Calculated properties

YPd2Ga2 (No. 139) was studied in r2SCAN, where its enthalpy of formation equals -0.76 eV/atom.
Within HSE06, LaIr2Zn2B (P4/mmm) is found to have an enthalpy of formation of -0.67 eV/atom.
Within LAK, Ba2Au (No. 166) (remark: doubtful: it includes the strain energy of another functional's geometry) is found to have an enthalpy of formation of -0.62 eV/atom.
Cs2NaLiTe2 (No. 72) was studied in r²SCAN+rVV10, where its enthalpy of formation equals -1.25 eV/atom.
Mg4IrRhSn2 (No. 187) was studied in PBEsol, where its enthalpy of formation equals -0.44 eV/atom.
CeRhIn5 (P4/mmm) was studied in BEEF-vdW, where its enthalpy of formation equals -0.42 eV/atom.
Within r2SCAN, Pd5GaTe (No. 123) is found to have an enthalpy of formation of -0.42 eV/atom.
Within RPA@r²SCAN, Zr3SSe2Te3 (P3m1) is found to have an enthalpy of formation of -1.29 eV/atom.
Li2(SH)(SeH) (No. 26) was studied in r2SCAN, where its enthalpy of formation equals -0.80 eV/atom.
Tb2Mo3Si4 (P21/c) was studied in r2SCAN, where its enthalpy of formation equals -0.69 eV/atom.
Within r2SCAN, Ti2Rh (No. 139) is found to have an enthalpy of formation of -0.68 eV/atom.
Within r²SCAN+rVV10, SrPtPH (No. 198) is found to have an enthalpy of formation of -0.88 eV/atom.